Zn₂AlSbO₁₂H₁₂ [P3̄]; r²SCAN+rVV10; minimum O–H interatomic distance 0.98 Å; minimum Al–O interatomic distance 1.91 Å; minimum Sb–O interatomic distance 1.97 Å; minimum Zn–O interatomic distance 2.09 Å
PdAgSe₄ [P2/c]; r²SCAN; shortest Se–Se bond length 2.40 Å; minimum Pd–Se interatomic distance 2.45 Å; minimum Ag–Se interatomic distance 2.61 Å
Y4PtIn [F-43m]; r²SCAN; minimum Y–Pt interatomic distance 2.86 Å; shortest In–In bond length 3.25 Å; minimum Y–In interatomic distance 3.26 Å
TiTc [Pm-3m]; r²SCAN; minimum Ti–Tc interatomic distance 2.68 Å
AgGeSiP₃ [Cm]; r²SCAN; minimum Si–P interatomic distance 2.19 Å; minimum Ge–P interatomic distance 2.28 Å; minimum Ag–P interatomic distance 2.46 Å
In₃AgRh₂Y₃ [P6̄2m]; r²SCAN; minimum Ag–In interatomic distance 2.81 Å; minimum Rh–In interatomic distance 2.84 Å; minimum Y–Rh interatomic distance 3.01 Å
Rh₃V₁₃ [Amm2]; r²SCAN; minimum V–Rh interatomic distance 2.51 Å; shortest V–V bond length 2.51 Å
Sn₃Pd₅Sr [Cmcm]; r²SCAN; minimum Pd–Sn interatomic distance 2.57 Å; minimum Sr–Sn interatomic distance 3.53 Å
PdP₂S₆ [C2]; r²SCAN+rVV10; minimum P–S interatomic distance 2.03 Å; minimum Pd–S interatomic distance 2.43 Å
VBaAs₂O₈ [P2₁/c]; r²SCAN+U; minimum V–O interatomic distance 1.60 Å; minimum As–O interatomic distance 1.64 Å; minimum Ba–O interatomic distance 2.66 Å
ordered Sr₀.₂₅Ca₀.₇₅Zn [P4/mmm]; r²SCAN; minimum Ca–Zn interatomic distance 3.16 Å; minimum Sr–Zn interatomic distance 3.28 Å
SrPdZnGa [R3m]; r²SCAN; minimum Pd–Zn interatomic distance 2.53 Å; minimum Zn–Ga interatomic distance 2.66 Å; minimum Sr–Pd interatomic distance 3.13 Å
AlIrLa [Pbcm]; r²SCAN; minimum Ir–Al interatomic distance 2.58 Å; minimum La–Ir interatomic distance 3.02 Å
NbNiPt2 [Pmmn]; r²SCAN; minimum Nb–Pt interatomic distance 2.67 Å; minimum Nb–Ni interatomic distance 2.70 Å
ordered Cs₀.₇₅Na₀.₂₅Ge [Cmcm]; r²SCAN; shortest Ge–Ge bond length 2.53 Å; minimum Na–Ge interatomic distance 2.99 Å; minimum Cs–Ge interatomic distance 3.65 Å; shortest Cs–Cs bond length 3.82 Å
B1 lutetium mononitride; r²SCAN; minimum Lu–N interatomic distance 2.37 Å
Nb2Sb2S7 [Imm2]; r²SCAN+rVV10; minimum Nb–S interatomic distance 2.40 Å; minimum Sb–S interatomic distance 2.48 Å
BaLi₄N₂ [I4₁/amd]; r²SCAN; minimum Li–N interatomic distance 1.92 Å; minimum Ba–N interatomic distance 2.78 Å
Ir₄RuCr [C2/m]; r²SCAN; shortest Ir–Ir bond length 2.67 Å; minimum Cr–Ru interatomic distance 2.69 Å; minimum Ru–Ir interatomic distance 2.69 Å
FeCd₂SbO₆ [R3]; r²SCAN+U; minimum Sb–O interatomic distance 1.98 Å; minimum Fe–O interatomic distance 1.99 Å; minimum Cd–O interatomic distance 2.21 Å
Al₂Pd₃Mg [P4/mmm]; r²SCAN; minimum Pd–Al interatomic distance 2.58 Å; minimum Mg–Pd interatomic distance 2.81 Å
CdAgCs₂Cl₅ [Cmc2₁]; r²SCAN+rVV10; minimum Ag–Cl interatomic distance 2.45 Å; minimum Cd–Cl interatomic distance 2.54 Å; minimum Cs–Cl interatomic distance 3.33 Å
Mg₇Cu₂O₉ [P1̄]; r²SCAN; minimum Cu–O interatomic distance 1.99 Å; minimum Mg–O interatomic distance 2.04 Å
BiPdTi₄ [C2/m]; r²SCAN; minimum Ti–Pd interatomic distance 2.73 Å; minimum Ti–Bi interatomic distance 2.93 Å